hexagonal Ca$_2$Au$_3$Bi (P6/mmm, hexagonal) was studied in r2SCAN, where its daylight transmittance of a 10 nm film equals 44 %, its spectral width of the hyperbolic regime equals 0.00 eV and its mean interband ε″ (800–2500 nm) equals 20. Interstitial Ge in HfGeO4 (I41/a) (in the growth that favours it most) was studied in r²SCAN with HSE06 band edges (remark: further charges may be stable), where its formation energy E$_f$ of the defect with charge +4 for a Fermi level at the top of the valence band equals -7.18 eV, its formation energy E$_f$ of the defect with charge +3 for a Fermi level at the top of the valence band equals -2.89 eV, its formation energy E$_f$ of the defect with charge +2 for a Fermi level at the top of the valence band equals -0.18 eV, its formation energy E$_f$ of the defect with charge +1 for a Fermi level at the top of the valence band equals 3.90 eV, its formation energy E$_f$ of the defect with charge 0 for a Fermi level at the top of the valence band equals 7.79 eV and its formation energy E$_f$ of the defect with charge -1 for a Fermi level at the top of the valence band equals 12.34 eV. Within PBEsol, orthorhombic gallium orthoniobate (Pnc2, orthorhombic) is found to have a polycrystalline transverse sound velocity of 3.416 km/s and a θ$_D$ from elastic constants of 519.4 K. tetragonal Ca$_2$HgNSb (P4/mmm, tetragonal) was studied in PBEsol (remark: without LO-TO splitting), where its highest-frequency Γ mode without LO–TO splitting equals 414 cm-1. Within LAK, FeSi-type chromium monosilicide is found to have a ΔE$_f$ of -0.03 eV atom⁻¹. In the lab, it shows a formation enthalpy of -0.325 eV/atom (298 K). Within HSE06, the (10-10) surface of CaIr2P2 (P3221) (ending in P over Ir, from the bulk band edges) is found to have an E$_{vac}$ − E$_{VBM}$ of 4.98 eV. Within vdW-DF-cx, Ti4IrCu3 (P4mm) (remark: doubtful: it includes the strain energy of another functional's geometry) is found to have a ΔE$_f$ of -0.27 eV atom⁻¹. LaRhAuAl2 (P4/nmm) was studied in r2SCAN, where its modulus of rigidity equals 46.6 GPa, its elastic modulus equals 122 GPa, its Poisson ratio equals 0.31, its mass per unit volume equals 8.28 g/cm3, its bulk modulus −V(∂P/∂V) equals 109 GPa and its universal elastic anisotropy (A$_U$) equals 0.11.